DFT results

Ga₂Co₃Ge [Cmmm] by r2SCAN → volume of the unit cell 140.4 Å³, number of formula units Z 2
Mg₂SeS [R-3m] by r2SCAN+rVV10 → volume of the unit cell (hexagonal axes) 226.3 Å³, number of formula units Z 3
FeZrSi₂ [Immm] by PBE → unit-cell volume 685.4 Å³, number of atoms in the cell 48
LaMg2Ag2In2 [R-3m] by r2SCAN → unit-cell volume (hexagonal axes, Z = 3) 493.9 Å³